Calculated properties

U₂CrLi₃S₆ (P1̄, no. 2) / r2SCAN / DOS effective mass m_d* of the conduction band 6.5 m_e / conduction band effective density of states N_c at room temperature 4.1e+20 per cm³ / energy of the next same-spin conduction band above the lowest conduction band 0.00 eV / energy separation to the opposite-spin conduction band minimum 0.50 eV / valence-band hole effective mass 1.9 m_e / hole density-of-states effective mass 1.7 m_e
MoTlK₂F₆ (P2₁/c, no. 14) / r²SCAN+U / DOS effective mass m_d* of the conduction band 0.80 m_e / conduction band effective density of states N_c at room temperature 1.8e+19 per cm³ / energy of the next same-spin conduction band above the lowest conduction band 0.00 eV / energy separation to the opposite-spin conduction band minimum 0.13 eV / valence-band hole effective mass 6.0 m_e / hole density-of-states effective mass 4.1 m_e
Bi₄CaS₇ (Cm, no. 8) / r²SCAN+rVV10 / DOS effective mass m_d* of the conduction band 0.79 m_e / conduction band effective density of states N_c at room temperature 1.8e+19 per cm³ / energy distance from the lowest conduction band to the next 0.37 eV / valence-band hole effective mass 0.61 m_e / hole density-of-states effective mass 0.55 m_e / effective density of states at the valence band edge at room temperature 1e+19 per cm³
MoCrYO₆ (P3̄1c, no. 163) / r²SCAN+U / DOS effective mass m_d* of the conduction band 1.3 m_e / conduction band effective density of states N_c at room temperature 3.5e+19 per cm³ / energy of the next same-spin conduction band above the lowest conduction band 0.17 eV / energy separation to the opposite-spin conduction band minimum 0.17 eV / valence-band hole effective mass 5.4 m_e / hole density-of-states effective mass 8.5 m_e
Tc₂KRb₃O₈ (P3̄m1, no. 164) / r2SCAN / DOS effective mass m_d* of the conduction band 2.4 m_e / conduction band effective density of states N_c at room temperature 9.4e+19 per cm³ / energy of the next same-spin conduction band above the lowest conduction band 0.01 eV / energy separation to the opposite-spin conduction band minimum 0.41 eV / valence-band hole effective mass 6.5 m_e / hole density-of-states effective mass 4.9 m_e
Bi2NiRuO6 (P21/c) / r²SCAN+U / DOS effective mass m_d* of the conduction band 8.7 m_e / conduction band effective density of states N_c at room temperature 6.4e+20 per cm³ / energy of the next same-spin conduction band above the lowest conduction band 0.01 eV / valence-band hole effective mass 20 m_e / hole density-of-states effective mass 18 m_e / effective density of states at the valence band edge at room temperature 2e+21 per cm³
CoZnRb₆O₅ (Cm, no. 8) / r²SCAN+U / DOS effective mass m_d* of the conduction band 0.27 m_e / conduction band effective density of states N_c at room temperature 3.6e+18 per cm³ / energy of the next same-spin conduction band above the lowest conduction band 1.72 eV / energy separation to the opposite-spin conduction band minimum 0.21 eV / hole density-of-states effective mass 13 m_e / effective density of states at the valence band edge at room temperature 1.2e+21 per cm³
FeCdBiO₄ (Cmcm, no. 63) / r²SCAN+U / DOS effective mass m_d* of the conduction band 2.7 m_e / conduction band effective density of states N_c at room temperature 1.1e+20 per cm³ / energy of the next same-spin conduction band above the lowest conduction band 0.15 eV / valence-band hole effective mass 1.4 m_e / hole density-of-states effective mass 1.7 m_e / effective density of states at the valence band edge at room temperature 5.6e+19 per cm³